According to r²SCAN+rVV10, CaCl6Cs2Cu2 (space group C2/m) has a mean Bader basin volume (Cs) of 38.2 Å³, a mean Bader basin volume (Ca) of 12.8 Å³, a mean Bader basin volume (Cu) of 14.7 Å³ and a mean Bader basin volume (Cl) of 31.7 Å³. According to AM05, GaInZr4 (space group C2/m) (remark: doubtful: it includes the strain energy of another functional's geometry) has an energy of formation of -0.33 eV/atom. At the r²SCAN+rVV10 level, ZrC (100)/ML SnO shows a unrelaxed work of separation of 0.543 J/m², a spacing of 3.013 Å, a work function of the contact of 4.090 eV and a change of vacuum level on adding the sheet of -0.008 eV. In experiments on ZnS (P63mc), the linear thermal expansion coefficient is 6.2 10⁻⁶/K (wurtzite 2H, 298 K, average coefficient). In experiments on ZnS (phase not stated), the Grüneisen parameter is 0.76 (298 K). According to r2SCAN, wurtzite ZnS (space group P63mc) has a mean linear thermal expansion at 300 K of 7.2 ppm/K, a mean linear thermal expansion from 300 to 1000 K of 8.1 ppm/K, a fully quasi harmonic thermal expansion at 300 K of 7.4 ppm/K, a mean Gruneisen parameter at 300 K of 0.87, a thermal pressure at 300 K of 1.7 MPa/K and a zero point swelling of 0.53 % of volume. According to r2SCAN, the LaO2Y (10-11) surface (space group R-3m) has a surface energy of 0.84 J/m2. At the PBEsol+DMFT level, Br3H4MnN (space group P6_3) (remark: not the ground state) shows a largest lasting moment of a d shell in the paramagnet of 4.865 μB and a largest instantaneous moment of a d shell of 4.878 μB. At the r2SCAN level, HfIr2SrZr (space group I-4m2) shows a field gradient Vzz (Zr) of 9.01 ×10²¹ V/m², a field gradient's asymmetry (Zr) of 0.00, a quadrupole coupling size (Zr) of 38.3 MHz and a highest NQR line (Zr) of 11.5 MHz. According to mBEEF, Ga5P3Sb2 (space group R3m) has an energy of formation of -0.27 eV/atom. At the r²SCAN with HSE06 band edges level, MgGa2 on an AlN (000-1) substrate (remark: this method failed its lab check) shows an electron barrier of 1.65 eV and a hole barrier of 3.95 eV. According to HSE06, Cu2Fe2O5Se2Sr3 (space group I4/mmm) has a theoretical least direct gap of 1.98 eV. According to r²SCAN+rVV10, B2BiF10H (space group P2_1/m) has a hole mass (at 19° from the normal to the bc plane) of 4.0 m_e, a hole mass (along b) of 5.1 m_e and a hole mass (at 19° from c) of 13 m_e. According to r2SCAN, MoW8 (space group I4/mmm) has a field gradient Vzz (Mo) of -0.53 ×10²¹ V/m², a field gradient's asymmetry (Mo) of 0.00, a quadrupole coupling size (Mo) of 0.284 MHz and a highest NQR line (Mo) of 0.085 MHz.